Calculated properties

1. SrCa2UN4 (110) surface (space group Fmm2): DFT (r2SCAN) γ_surf 1.55 J/m²
2. β-VO(SO4) (space group Pnma), (101) surface, ending in O over V: r2SCAN+U γ_surf 0.43 J/m²
3. V4CP2 (space group P-62m), (11-20) surface: DFT (r2SCAN) γ_surf 2.20 J/m²
4. CH3NH3AsO2·H2O (001) surface (space group P21), H-terminated, with O beneath: r2SCAN+rVV10 γ_surf 0.26 J/m²
5. Sr3Hg2H4 (space group I4/mmm), (103) surface: DFT (r2SCAN) γ_surf 0.46 J/m²
6. BaCrS2 (100) surface (space group P4/nmm), BaCrS2-terminated, with BaCrS2 beneath: DFT (r2SCAN) γ_surf 0.65 J/m²
7. Rb2KI2 (001) surface (space group P4/nmm): r2SCAN+rVV10 γ_surf 0.10 J/m²
8. α-pentatantalum trisilicide (211) surface (space group I4/mcm): DFT (r2SCAN) γ_surf 2.80 J/m²
9. YCoSi (100) surface (space group P4/nmm), 9.8 Å thin film: DFT (PBEsol) γ_surf 1.69 J/m²
10. BaAg2Zn2 (space group I4/mmm), (100) surface, 4.7 Å film: DFT (r2SCAN) γ_surf 0.70 J/m²
11. CsZn2Bi2 (001) surface (space group I4/mmm): DFT (r2SCAN) γ_surf 0.24 J/m²
12. Sr2GaNbO6 (101) surface (space group I4/m), terminated by half a plane of Ga, with O beneath: DFT (r2SCAN) γ_surf 1.50 J/m²